Simulation summary

r2SCAN run on wurtzite AlP, pressure: 3 GPa finished: lowest optical phonon at the zone centre (negative if imaginary) = 106.8 cm⁻¹, mean lattice thermal conductivity at 300 K = 100.4 W/(m K), lattice thermal conductivity across the c axis at 300 K = 102.5 W/(m K), lattice thermal conductivity along the c axis at 300 K = 96.34 W/(m K), mean lattice thermal conductivity at 300 K with a single isotope of each element = 100.4 W/(m K) [lab value: AlP (F-43m) at ambient pressure: thermal conductivity = 0.9 W/(cm K), or 90 W/(m K) (300 K); AlP (cubic, F-43m) at ambient pressure: thermal conductivity = 92 W/(m K); AlP (zincblende, F-43m) at ambient pressure: thermal conductivity = 90 W/(m K) (298 K)]
r2SCAN run on Fe₃LaGe₂ (space group P6₃/mmc, #194) finished: density of states within about 0.4 eV of the Fermi level = 0.626 states/eV per atom, spin polarisation near the Fermi level = -26.89 %, largest spin moment on one atom = 2.848 μB
HISS run on CeCoC2 (space group Cc), (010) surface, 13.0 Å film finished: calculated band gap = 0.00 eV
r2SCAN+rVV10 run on Ga (space group R3̄m, #166), treated as non-magnetic finished: formation energy = 0.07 eV/atom
r2SCAN run on GaZn₄Pt₅ (space group Pmmm, #47) finished: magnetic moment = 0.00 μB/atom
r2SCAN run on Ag₄Ca₃Sr₂ (space group P2₁/c, #14) finished: plasma frequency = 2.81 eV, rms Fermi velocity = 4.00 ×10⁵ m/s, resistivity times mean free path = 26.4 ×10⁻¹⁶ Ω m², lowest plasma frequency = 2.59 eV, highest plasma frequency = 3.00 eV, resistivity times mean free path along best axis = 23.6 ×10⁻¹⁶ Ω m²
r2SCAN+rVV10 run on interface between Rh (001) and Al₂SiO₅ (001) (remark: this method failed a lab check: a work of adhesion's change between two substrates) finished: work of separation = 1.22 J/m², work of adhesion (at most twice the metal's surface energy) = 1.22 J/m², contact angle = 127 degrees
r2SCAN+U run on VC₂O₆ (space group C2/c, #15) finished: nearest neighbours (C–O) = 1.25 Å, nearest neighbours (V–O) = 1.84 Å
r2SCAN+rVV10 with HSE06 band edges run on MoTe₂ (space group P6̄m2, #187), Mo-site vacancy, at (x, y, z) = (0, 0, 0.25), Wyckoff 2g (remark: further charges may be stable) finished: zero phonon line (hole capture at charge -1) = 0.70 eV, relaxation energy (hole capture at charge -1) = 0.10 eV, mean phonon energy (hole capture at charge -1) = 12 meV, lower bound on the Huang Rhys factor (hole capture at charge -1) = 8.5, classical barrier to nonradiative capture (hole capture at charge -1) = 0.91 eV, emission peak if radiative (hole capture at charge -1) = 0.60 eV
r2SCAN run on Sc₄SrS₆ (space group Cmcm, #63) finished: elastic constant (C44) = 37.8 GPa, elastic constant (C55) = 48.7 GPa, elastic constant (C66) = 69.1 GPa
PBEsol run on Sn₃In₃Sr₂BaH₃ (space group R3, #146) finished: longitudinal speed of sound in a polycrystal = 3.606 km/s, transverse speed of sound in a polycrystal = 2.172 km/s, elastic Debye temperature = 246.8 K
r2SCAN run on Sn₂Ti₆P (space group P6̄2m, #189) finished: states at the Fermi level = 0.66 per eV per atom
r2SCAN run on Sn₃LaSi₃ (space group P4/nmm, #129) finished: density = 5.85 g/cm³, energy above competing phases = 246 meV/atom, cohesive energy = 4.03 eV/atom, states at Fermi level = 0.49 per eV per atom
r2SCAN run on Cu₂SiS₃ (space group Imm2, #44) finished: bulk over shear modulus = 2.32, longitudinal sound speed = 5.92 km/s, transverse sound speed = 3.10 km/s, mean sound speed = 3.47 km/s, Debye temperature = 398 K, minimum lattice thermal conductivity = 1.0 W/(m K)
r2SCAN+rVV10 run on LaTe₂ (space group P4/nmm, #129), (111) surface plane, top layer La, then Te finished: surface energy = 0.54 J/m2
r2SCAN run on RuFeTi₂ (space group Fm3̄m, #225) finished: magnetic moment = 0.00 μB/atom
r2SCAN run on Rh₂RuNi₂ (space group P3̄m1, #164) finished: quadrupole coupling size (Ru) = 17.9 MHz, highest NQR line (Ru) = 5.36 MHz, field gradient Vzz (Rh) = 0.68 ×10²¹ V/m², field gradient's asymmetry (Rh) = 0.00
r2SCAN run on KSbS₂O₈ (space group P2₁/c, #14) finished: calculated least direct gap = 4.91 eV, calculated band gap with spin-orbit coupling = 4.81 eV
r2SCAN run on Rh₂VMg (space group Fm3̄m, #225) finished: magnetic moment = 0.00 μB/atom
r2SCAN+U run on CrOF (space group P2₁/c, #14) finished: bulk modulus = 164 GPa
r2SCAN run on arsenolite (As₄O₆) (space group Fd3̄m, #227) finished: shear modulus = 8 GPa, Young's modulus = 18 GPa [lab value: As4O6 (amorphous): shear modulus = 4.5 GPa, Young's modulus = 11.9 GPa]
r2SCAN+SOC run on Al₄CON₂ (space group I4̄2m, #121), holes finished: Seebeck coefficient at 900 K (doping 1e+18 per cm³) = 744 μV/K, Seebeck coefficient at 900 K (doping 1e+19 per cm³) = 546 μV/K, Seebeck coefficient at 900 K (doping 1e+20 per cm³) = 350 μV/K, Seebeck coefficient at 900 K (doping 1e+21 per cm³) = 166 μV/K
r2SCAN+U run on CrInF₄ (space group C2/c, #15) finished: gap slope with pressure = -162 meV/GPa, calculated gap slope with log volume = 6.33 eV, calculated least direct gap slope with log volume = 6.33 eV, log moment slope with log volume = 0.00, hydrostatic bulk modulus = 39.0 GPa
r2SCAN run on TaZr₅Si₄ (space group P4/m, #83) finished: mean phonon frequency (Zr) = 180 cm-1, mean phonon frequency (Ta) = 124 cm-1, mean phonon frequency (Si) = 322 cm-1
r2SCAN run on zircon-type NbBO₄ finished: nearest neighbours (B–O) = 1.47 Å, nearest neighbours (Nb–O) = 2.05 Å
r2SCAN+rVV10 run on C₁₆H₁₆O₂S (space group P1̄, #2) finished: elastic constant (C44) = 10.7 GPa, elastic constant (C55) = 5.3 GPa, elastic constant (C66) = 7.5 GPa, elastic constant (C14) = -0.7 GPa, elastic constant (C15) = -1.1 GPa, elastic constant (C16) = -3.1 GPa
r2SCAN+rVV10 run on Y₂EuSe₄ (space group Pnma, #62) finished: energy above hull = 0.0 meV/atom, cohesive energy = 5.39 eV/atom, density = 5.68 g/cm³
r2SCAN+rVV10 run on GaSiAsSe (space group R3m, #160) finished: shear modulus = 24 GPa, Young's modulus = 58 GPa
r2SCAN+rVV10 run on PbBa₃Se₄ (space group Pm3̄m, #221) finished: shear modulus = 23 GPa, Young's modulus = 59 GPa
r2SCAN+rVV10 run on CaCu (space group R-3m) finished: field gradient Vzz (Ca) = -0.17 ×10²¹ V/m², field gradient's asymmetry (Ca) = 0.00, quadrupole coupling size (Ca) = 0.167 MHz, highest NQR line (Ca) = 0.036 MHz, field gradient Vzz (Cu) = 4.25 ×10²¹ V/m², field gradient's asymmetry (Cu) = 0.00
r2SCAN+U run on Fe₂MgO₅ (space group Cmcm, #63) finished: rms displacement at 298 K (O, a) = 0.101 Å, rms displacement at 298 K (O, b) = 0.074 Å, rms displacement at 298 K (O, c) = 0.078 Å
r2SCAN+rVV10 run on glassy Se₀.₆Ge₀.₂₃As₀.₁₇ (remark: a learned potential made the glass) finished: harmonic heat capacity (100 K) = 0.219 J/(g K), harmonic heat capacity (150 K) = 0.264 J/(g K), harmonic heat capacity (200 K) = 0.287 J/(g K), harmonic heat capacity (250 K) = 0.299 J/(g K), harmonic heat capacity (300 K) = 0.306 J/(g K), harmonic heat capacity (400 K) = 0.314 J/(g K)